Calculated properties

At the r2SCAN with spin–orbit coupling level, K2CuP (space group Cmcm) (remark: The undoped crystal's own electrons and holes change the coefficient by 10 μV/K or more up to 10¹⁸ per cm³ at 900 K, and the second set's often at heavier doping and lower temperature too. Those values hang on the gap, and on giving electrons and holes the same relaxation time. r2SCAN usually makes a gap too narrow. HSE06 gives these bands a gap of 1.88 eV) shows a S_a (undoped, 900 K) of -724 μV K⁻¹, a Seebeck coefficient along b at zero doping and T = 900 K of -513 μV K⁻¹ and an undoped c-axis Seebeck coefficient at 900 K of -663 μV K⁻¹. According to r2SCAN with spin–orbit coupling, Ba2GaGeN (space group P2_1/m) (remark: The undoped crystal's own electrons and holes change the coefficient by 10 μV/K or more up to 10¹⁹ per cm³ at 300 K, up to 10²⁰ at 600 K and up to 10²⁰ at 900 K, and the second set's often at heavier doping and lower temperature too. Those values hang on the gap, and on giving electrons and holes the same relaxation time. r2SCAN usually makes a gap too narrow. HSE06 gives these bands a gap of 0.37 eV) has a Seebeck coefficient α (undoped, direction of maximum σ, T = 300 K) of 235 μV K⁻¹, a Seebeck coefficient α (undoped, direction of maximum σ, T = 600 K) of 163 μV K⁻¹, a Seebeck coefficient α (undoped, direction of maximum σ, T = 900 K) of 131 μV K⁻¹, a 300 K undoped thermopower along the axis of second-highest σ of -194 μV K⁻¹, a 600 K undoped thermopower along the axis of second-highest σ of -164 μV K⁻¹ and a 900 K undoped thermopower along the axis of second-highest σ of -160 μV K⁻¹. According to HSE06 with spin–orbit coupling, InMo3Se3 (space group P6_3/m) has a S_a (undoped, 300 K) of 12 μV K⁻¹, a S_a (undoped, 600 K) of -4 μV K⁻¹, a S_a (undoped, 900 K) of -46 μV K⁻¹, an undoped c-axis Seebeck coefficient at room temperature of 8 μV K⁻¹, an undoped c-axis Seebeck coefficient at 600 K of 2 μV K⁻¹ and an undoped c-axis Seebeck coefficient at 900 K of -1 μV K⁻¹. According to HSE06 with spin–orbit coupling, BaP10 (space group Cmc2_1) has a Seebeck coefficient S of the undoped material at 900 K of -104 μV K⁻¹. According to r2SCAN with spin–orbit coupling, Ag2CdGeS4 (space group I-42m) (remark: The undoped crystal's own electrons and holes change the coefficient by 10 μV/K or more up to 10¹⁸ per cm³ at 900 K, and the second set's often at heavier doping and lower temperature too. Those values hang on the gap, and on giving electrons and holes the same relaxation time. r2SCAN usually makes a gap too narrow. HSE06 gives these bands a gap of 1.63 eV) has a S_a (undoped, 600 K) of -575 μV K⁻¹, a S_a (undoped, 900 K) of -383 μV K⁻¹, an undoped c-axis Seebeck coefficient at 600 K of -596 μV K⁻¹ and an undoped c-axis Seebeck coefficient at 900 K of -417 μV K⁻¹. At the HSE06 with spin–orbit coupling level, NbOI2 (space group C2) shows a Seebeck coefficient α (undoped, direction of maximum σ, T = 900 K) of -958 μV K⁻¹, a 900 K undoped thermopower along the axis of second-highest σ of -9 μV K⁻¹ and an undoped Seebeck coefficient along the third-best conducting direction at 900 K of 784 μV K⁻¹. According to r2SCAN with spin–orbit coupling, InAsS (space group P21/m) (remark: The undoped crystal's own electrons and holes change the coefficient by 10 μV/K or more up to 10²⁰ per cm³ at 300 K, up to 10²⁰ at 600 K and up to 10²⁰ at 900 K, and the second set's often at heavier doping and lower temperature too. Those values, of which some even have their sign reversed, hang on the overlap, and on giving electrons and holes the same relaxation time. r2SCAN can close a real gap. HSE06 gives these bands no gap) has a Seebeck coefficient S of the undoped material at 900 K of -16 μV K⁻¹. At the HSE06 with spin–orbit coupling level, corundum-type In2S3 shows a Seebeck coefficient S of the undoped material at 900 K of -623 μV K⁻¹. According to HSE06 with spin–orbit coupling, Ba2In2O5 (space group P4/mmm) has a Seebeck coefficient S of the undoped material at 900 K of -377 μV K⁻¹. According to r2SCAN with spin–orbit coupling, Y5ScN6 (space group C2/m) (remark: The undoped crystal's own electrons and holes change the coefficient by 10 μV/K or more up to 10¹⁸ per cm³ at 600 K and up to 10¹⁹ at 900 K, and the second set's often at heavier doping and lower temperature too. Those values, of which some even have their sign reversed, hang on the gap, and on giving electrons and holes the same relaxation time. r2SCAN usually makes a gap too narrow. HSE06 gives these bands a gap of 1.05 eV) has an undoped Seebeck coefficient along the third-best conducting direction at room temperature of -374 μV K⁻¹, an undoped Seebeck coefficient along the third-best conducting direction at 600 K of -207 μV K⁻¹ and an undoped Seebeck coefficient along the third-best conducting direction at 900 K of -144 μV K⁻¹. At the HSE06 with spin–orbit coupling level, CaTiN2 (space group Pmmn) shows a Seebeck coefficient S of the undoped material at 900 K of -288 μV K⁻¹. At the HSE06 with spin–orbit coupling level, Zr2Al4C5 (space group R-3m) shows a Seebeck coefficient S of the undoped material at room temperature of -10 μV K⁻¹, a Seebeck coefficient S of the undoped material at 600 K of -18 μV K⁻¹ and a Seebeck coefficient S of the undoped material at 900 K of -21 μV K⁻¹. At the r2SCAN with spin–orbit coupling level, Ca3HfZr2N6 (space group C2/m) (remark: The undoped crystal's own electrons and holes change the coefficient by 10 μV/K or more up to 10¹⁸ per cm³ at 900 K, and the second set's often at heavier doping and lower temperature too. Those values hang on the gap, and on giving electrons and holes the same relaxation time. r2SCAN usually makes a gap too narrow. HSE06 gives these bands a gap of 1.38 eV) shows a Seebeck coefficient S of the undoped material at 600 K of -268 μV K⁻¹ and a Seebeck coefficient S of the undoped material at 900 K of -219 μV K⁻¹. According to r2SCAN with spin–orbit coupling, Y2Se2S (space group Cmcm) (remark: The undoped crystal's own electrons and holes change the coefficient by 10 μV/K or more up to 10¹⁸ per cm³ at 900 K, and the second set's often at heavier doping and lower temperature too. Those values hang on the gap, and on giving electrons and holes the same relaxation time. r2SCAN usually makes a gap too narrow. HSE06 gives these bands a gap of 1.27 eV) has a Seebeck coefficient S of the undoped material at 600 K of -36 μV K⁻¹ and a Seebeck coefficient S of the undoped material at 900 K of -52 μV K⁻¹. At the r2SCAN with spin–orbit coupling level, AgCuIn2Te2Se2 (space group C2) (remark: The undoped crystal's own electrons and holes change the coefficient by 10 μV/K or more up to 10¹⁸ per cm³ at 300 K, up to 10¹⁹ at 600 K and up to 10²⁰ at 900 K, and the second set's often at heavier doping and lower temperature too. Those values, of which some even have their sign reversed, hang on the gap, and on giving electrons and holes the same relaxation time. r2SCAN usually makes a gap too narrow. HSE06 gives these bands a gap of 0.65 eV) shows an undoped Seebeck coefficient along the third-best conducting direction at room temperature of -230 μV K⁻¹, an undoped Seebeck coefficient along the third-best conducting direction at 600 K of -134 μV K⁻¹ and an undoped Seebeck coefficient along the third-best conducting direction at 900 K of -105 μV K⁻¹. According to r2SCAN with spin–orbit coupling, NaTaN2 (space group R-3m) has a Seebeck coefficient S of the undoped material at 900 K of 118 μV K⁻¹. At the r2SCAN with spin–orbit coupling level, Cu2O (space group Cmcm) (remark: The undoped crystal's own electrons and holes change the coefficient by 10 μV/K or more up to 10¹⁸ per cm³ at 600 K and up to 10¹⁹ at 900 K, and the second set's often at heavier doping and lower temperature too. Those values, of which some even have their sign reversed, hang on the gap, and on giving electrons and holes the same relaxation time. r2SCAN usually makes a gap too narrow. HSE06 gives these bands a gap of 1.89 eV) shows a Seebeck coefficient S of the undoped material at 600 K of -54 μV K⁻¹ and a Seebeck coefficient S of the undoped material at 900 K of -71 μV K⁻¹. At the r2SCAN with spin–orbit coupling level, Bi2Se3 (space group P2_1/m) (remark: The undoped crystal's own electrons and holes change the coefficient by 10 μV/K or more up to 10¹⁹ per cm³ at 600 K and up to 10²⁰ at 900 K, and the second set's often at heavier doping and lower temperature too. Those values, of which some even have their sign reversed, hang on the gap, and on giving electrons and holes the same relaxation time. r2SCAN usually makes a gap too narrow. HSE06 gives these bands a gap of 0.62 eV) shows a Seebeck coefficient α (undoped, direction of maximum σ, T = 300 K) of -466 μV K⁻¹, a Seebeck coefficient α (undoped, direction of maximum σ, T = 600 K) of -283 μV K⁻¹, a Seebeck coefficient α (undoped, direction of maximum σ, T = 900 K) of -207 μV K⁻¹, a 300 K undoped thermopower along the axis of second-highest σ of -415 μV K⁻¹ and a 600 K undoped thermopower along the axis of second-highest σ of -104 μV K⁻¹. According to r2SCAN with spin–orbit coupling, Ba3Sc2S6 (space group I4/mmm) has a S_a (undoped, 900 K) of 134 μV K⁻¹ and an undoped c-axis Seebeck coefficient at 900 K of -853 μV K⁻¹. At the r2SCAN with spin–orbit coupling level, Zn2SnSiP4 (space group I-4) shows a Seebeck coefficient S of the undoped material at 900 K of 106 μV K⁻¹. According to r2SCAN with spin–orbit coupling, ScSe2 (space group C2/m) (remark: The undoped crystal's own electrons and holes change the coefficient by 10 μV/K or more up to 10¹⁸ per cm³ at 900 K, and the second set's often at heavier doping and lower temperature too. Those values hang on the gap, and on giving electrons and holes the same relaxation time. r2SCAN usually makes a gap too narrow. HSE06 gives these bands a gap of 1.90 eV) has a Seebeck coefficient S of the undoped material at 900 K of -176 μV K⁻¹. At the r2SCAN with spin–orbit coupling level, Zr2NiRuSb2 (space group I-42d) (remark: The undoped crystal's own electrons and holes change the coefficient by 10 μV/K or more up to 10¹⁸ per cm³ at 600 K and up to 10¹⁹ at 900 K, and the second set's often at heavier doping and lower temperature too. Those values, of which some even have their sign reversed, hang on the gap, and on giving electrons and holes the same relaxation time. HSE06 gives these bands a gap of 0.83 eV) shows a S_a (undoped, 600 K) of -133 μV K⁻¹, a S_a (undoped, 900 K) of -136 μV K⁻¹, an undoped c-axis Seebeck coefficient at room temperature of 338 μV K⁻¹, an undoped c-axis Seebeck coefficient at 600 K of 96 μV K⁻¹ and an undoped c-axis Seebeck coefficient at 900 K of 19 μV K⁻¹. At the HSE06 with spin–orbit coupling level, CuGa2AsS2 (space group I-4m2) shows a S_a (undoped, 600 K) of -522 μV K⁻¹, a S_a (undoped, 900 K) of -340 μV K⁻¹, an undoped c-axis Seebeck coefficient at 600 K of -559 μV K⁻¹ and an undoped c-axis Seebeck coefficient at 900 K of -356 μV K⁻¹. At the r2SCAN with spin–orbit coupling level, Nb2PdSe2S4 (space group C2/m) (remark: The undoped crystal's own electrons and holes change the coefficient by 10 μV/K or more up to 10²¹ per cm³ at 300 K, up to 10²¹ at 600 K and up to 10²¹ at 900 K, and the second set's often at heavier doping and lower temperature too. Those values, of which some even have their sign reversed, hang on the overlap, and on giving electrons and holes the same relaxation time. r2SCAN can close a real gap) shows a Seebeck coefficient S of the undoped material at 600 K of -13 μV K⁻¹ and a Seebeck coefficient S of the undoped material at 900 K of -17 μV K⁻¹. According to r2SCAN with spin–orbit coupling, Cs2Pd3S4 (space group Fmmm) (remark: The undoped crystal's own electrons and holes change the coefficient by 10 μV/K or more up to 10¹⁸ per cm³ at 900 K, and the second set's often at heavier doping and lower temperature too. Those values hang on the gap, and on giving electrons and holes the same relaxation time. r2SCAN usually makes a gap too narrow. HSE06 gives these bands a gap of 2.35 eV) has a S_a (undoped, 900 K) of -655 μV K⁻¹, a Seebeck coefficient along b at zero doping and T = 900 K of -747 μV K⁻¹ and an undoped c-axis Seebeck coefficient at 900 K of -501 μV K⁻¹. At the r2SCAN with spin–orbit coupling level, AgCuIn2Sn2S8 (space group Imm2) (remark: The undoped crystal's own electrons and holes change the coefficient by 10 μV/K or more up to 10¹⁸ per cm³ at 600 K and up to 10¹⁹ at 900 K, and the second set's often at heavier doping and lower temperature too. Those values, of which some even have their sign reversed, hang on the gap, and on giving electrons and holes the same relaxation time. r2SCAN usually makes a gap too narrow. HSE06 gives these bands a gap of 1.38 eV) shows a Seebeck coefficient S of the undoped material at 600 K of -455 μV K⁻¹ and a Seebeck coefficient S of the undoped material at 900 K of -331 μV K⁻¹. At the r2SCAN with spin–orbit coupling level, Sr2MgBiSb (space group Cmc2_1) (remark: The undoped crystal's own electrons and holes change the coefficient by 10 μV/K or more up to 10¹⁸ per cm³ at 900 K, and the second set's often at heavier doping and lower temperature too. Those values hang on the gap, and on giving electrons and holes the same relaxation time. r2SCAN usually makes a gap too narrow. HSE06 gives these bands a gap of 0.88 eV) shows a S_a (undoped, 600 K) of -341 μV K⁻¹, a S_a (undoped, 900 K) of -258 μV K⁻¹, a Seebeck coefficient along b at zero doping and T = 600 K of -129 μV K⁻¹, a Seebeck coefficient along b at zero doping and T = 900 K of -54 μV K⁻¹, an undoped c-axis Seebeck coefficient at 600 K of 152 μV K⁻¹ and an undoped c-axis Seebeck coefficient at 900 K of 90 μV K⁻¹. According to r2SCAN with spin–orbit coupling, KSnSb (space group P6_3mc) (remark: The undoped crystal's own electrons and holes change the coefficient by 10 μV/K or more up to 10¹⁸ per cm³ at 600 K and up to 10¹⁹ at 900 K, and the second set's often at heavier doping and lower temperature too. Those values, of which some even have their sign reversed, hang on the gap, and on giving electrons and holes the same relaxation time. r2SCAN usually makes a gap too narrow. HSE06 gives these bands a gap of 0.64 eV) has a S_a (undoped, 300 K) of -648 μV K⁻¹, a S_a (undoped, 600 K) of -436 μV K⁻¹, a S_a (undoped, 900 K) of -353 μV K⁻¹, an undoped c-axis Seebeck coefficient at room temperature of 538 μV K⁻¹, an undoped c-axis Seebeck coefficient at 600 K of 274 μV K⁻¹ and an undoped c-axis Seebeck coefficient at 900 K of 189 μV K⁻¹. According to r2SCAN with spin–orbit coupling, Cu2CdIn2Se5 (space group Cm) (remark: The undoped crystal's own electrons and holes change the coefficient by 10 μV/K or more up to 10¹⁹ per cm³ at 300 K, up to 10²⁰ at 600 K and up to 10²⁰ at 900 K, and the second set's often at heavier doping and lower temperature too. Those values, of which some even have their sign reversed, hang on the gap, and on giving electrons and holes the same relaxation time. r2SCAN can close a real gap. HSE06 gives these bands a gap of 0.58 eV) has a Seebeck coefficient S of the undoped material at room temperature of -33 μV K⁻¹, a Seebeck coefficient S of the undoped material at 600 K of -47 μV K⁻¹ and a Seebeck coefficient S of the undoped material at 900 K of -56 μV K⁻¹. According to r2SCAN with spin–orbit coupling, PtIn8O8 (space group Fm-3m) (remark: The undoped crystal's own electrons and holes change the coefficient by 10 μV/K or more up to 10¹⁸ per cm³ at 900 K, and the second set's often at heavier doping and lower temperature too. Those values hang on the gap, and on giving electrons and holes the same relaxation time. r2SCAN usually makes a gap too narrow. HSE06 gives these bands a gap of 1.66 eV) has a Seebeck coefficient S of the undoped material at 900 K of -518 μV K⁻¹. According to r2SCAN with spin–orbit coupling, HgP2 (space group Pna2_1) has a Seebeck coefficient S of the undoped material at 900 K of 49 μV K⁻¹. At the r2SCAN with spin–orbit coupling level, NbRuP (space group Pnma) (remark: The undoped crystal's own electrons and holes change the coefficient by 10 μV/K or more up to 10²¹ per cm³ at 300 K, up to 10²¹ at 600 K and up to 10²¹ at 900 K, and the second set's often at heavier doping and lower temperature too. Those values, of which some even have their sign reversed, hang on the overlap, and on giving electrons and holes the same relaxation time. r2SCAN can close a real gap. HSE06 gives these bands no gap) shows an undoped c-axis Seebeck coefficient at room temperature of 16 μV K⁻¹, an undoped c-axis Seebeck coefficient at 600 K of 23 μV K⁻¹ and an undoped c-axis Seebeck coefficient at 900 K of 25 μV K⁻¹.